La₅Ir₂ intermetallic in C2/c, dilute P impurity; DFT-r2SCAN (remark: it replaces Ir); heat of solution at saturation 0.49 eV; change of volume 2.0 Å³ per solute atom
ordered TiGe₁.₅Si₀.₅ in C222₁, dilute V impurity; DFT-r2SCAN (remark: it replaces Ti); heat of solution at saturation 0.39 eV; change of volume -4.4 Å³ per solute atom
D019 Co₃Pt in P6₃/mmc, dilute Al impurity; DFT-r2SCAN (remark: it replaces Co); heat of solution at saturation 0.78 eV; change of volume 2.8 Å³ per solute atom
Zr3CuO in Cmcm, dilute Al solute; DFT-r2SCAN (remark: it replaces Cu); heat of solution at saturation 0.21 eV; change of volume 4.4 Å³ per solute atom
hafnium germanide Hf₃Ge₂ in P4/mbm, dilute Ga impurity; DFT-r2SCAN (remark: it replaces Ge); heat of solution at saturation 0.10 eV; change of volume 0.7 Å³ per solute atom
hafnium titanium nitride Hf₂TiN₂ in C2/m, dilute Si impurity; DFT-r2SCAN (remark: it replaces N); heat of solution at saturation 3.86 eV; change of volume 15.6 Å³ per solute atom
cubic dititanium carbide, dilute O-for-C substitution; DFT-r2SCAN; heat of solution at saturation 0.38 eV; change of volume -2.5 Å³ per solute atom
ruthenium iridium oxide Ru₃IrO₈ in Immm, dilute Cr impurity; DFT-r2SCAN (remark: it replaces Ru); heat of solution at saturation 0.12 eV; change of volume -2.3 Å³ per solute atom; solute moment 2.1 μB
fct CoPt, dilute Sr impurity; DFT-r2SCAN (remark: it replaces Co); heat of solution at saturation 4.02 eV; change of volume 18.3 Å³ per solute atom
chromium nickel phosphide CrNiP in Pnma, dilute Cu impurity; DFT-r2SCAN (remark: it replaces Cr); heat of solution at saturation 0.13 eV; change of volume -1.3 Å³ per solute atom
Cu₂ZnGeTe₄ in I4̄2m, dilute As impurity; r2SCAN+rVV10 (remark: it replaces Te); heat of solution at saturation 0.45 eV; change of volume -14.5 Å³ per solute atom